First-principles data

[HSE06] tetragonal USrNa2F8 (space group I-4m2, no. 119): calculated min. direct gap = 3.43 eV